First-principles data

- Ti3S4 (space group P63/m), spin-orbit: if heavy: r²SCAN with the coupling to phonons r2SCAN electronic specific heat coefficient γ, including any spin-orbit correction 5.41 mJ/(mol K²)
- ordered ZrTe0.5S1.5 (space group #12), conduction electrons: HSE06 + spin-orbit coupling max. power factor/τ (T = 300 K) 17 ×10¹⁰ W/(m K² s), max. power factor/τ (T = 600 K) 44 ×10¹⁰ W/(m K² s), max. power factor/τ (T = 900 K) 64 ×10¹⁰ W/(m K² s)
- junction between Mg0.6875Hg0.3125Te and Mg0.1875Cd0.8125Te on CdTe(001): HSE06 + spin-orbit coupling CBO (Mg0.1875Cd0.8125Te − Mg0.6875Hg0.3125Te) 0.090 eV, VBO (Mg0.6875Hg0.3125Te − Mg0.1875Cd0.8125Te) -0.104 eV, calculated E_g(Mg0.6875Hg0.3125Te) 1.568 eV, calculated E_g(Mg0.1875Cd0.8125Te) 1.555 eV
- P6/mmm YCu5(0001) on P-4m2 InGaSb2(100) [zincblende (110)]: r²SCAN+rVV10 (remark: this method failed a lab check: work of separation) interface separation energy 1.80 J/m2
- AgCd2AlS4 (space group I-42m), Fe on Al's site: r²SCAN with HSE06 band edges unpaired-spin count for q = 0 5, unpaired-spin count for q = -1 4
- BeZnCd4S6 (space group #8): PBEsol ε_s 9.4
- cotunnite-type SnCl2, r2SCAN+rVV10 optimized structure: r²SCANh calculated bandgap energy 3.98 eV; vs experimental value: band gap = 3.9 eV
- Pt7InSi2 (space group I4/mmm): r2SCAN formation energy from the elements -0.66 eV per atom